Crystal; Space group; Method; Result
GdSnI8O23Cl; P1; r2SCAN+rVV10; "volume of the conventional unit cell 553.5 Å³; number of formula units Z 1"
SnGeSi2O8; Imm2; AM05; volume of the conventional unit cell (24 atoms) 225.7 Å³
CaAgP; P-62m; r2SCAN; volume of the conventional unit cell (9 atoms) 179.1 Å³
ScAlN2; P4/mmm; r2SCAN; "volume of the conventional unit cell 40.20 Å³; number of atoms in the cell 4"
TiNbAlC; P-6m2; MACE-MPA-0 (machine-learned potential); "volume of the conventional unit cell (Z = 2) 114.9 Å³; volume per atom 14.36 Å³"
Ba2Cu5O10; P2/m; r2SCAN; volume of the conventional unit cell (17 atoms) 265.7 Å³
TiHf8; P6/mmm; r2SCAN+rVV10; volume of the conventional unit cell (Z = 1) 191.0 Å³
CsLiSnF6; P312; SevenNet-0 (machine-learned potential); volume of the conventional unit cell (Z = 1) 171.9 Å³
Ce2Ti3Si4; P21/c; PBE; volume of the conventional unit cell (Z = 2) 330.1 Å³
La2Be2O5 (BEL); C2/c; r2SCAN; volume of the conventional unit cell (36 atoms) 411.5 Å³
Sc2InS; R3m; MACE-MPA-0 (machine-learned potential); "volume of the conventional unit cell (hexagonal axes) 253.6 Å³; number of formula units Z 3"
HfNbRuNi; P4mm; SevenNet-l3i5 (machine-learned potential); "volume of the conventional unit cell 66.12 Å³; number of atoms in the cell 4"
LiThCuP2; P3m1; r2SCAN; "volume of the conventional unit cell 94.85 Å³; number of formula units Z 1"
Zn3Al; Pm-3m; r2SCAN; volume of the conventional unit cell (4 atoms) 59.42 Å³
KLaZrTiO6; F-43m; PBEsol; volume of the conventional unit cell (40 atoms) 511.6 Å³
CsPbCuF6; C2/m; r2SCAN+U; "volume of the conventional unit cell (36 atoms) 657.0 Å³; volume per atom 18.25 Å³"